Task: estimate the HSE06 result for trigonal LiCrOS (space group P3m1) (remark: not the ground state).
Answer: magnetic moment per formula unit 3.0 μB

Q: What does r2SCAN+rVV10 give for rhombohedral BiSnTe₂ (space group R3̄m)?
A: The net magnetic moment per f.u. is 0.00 Bohr magnetons.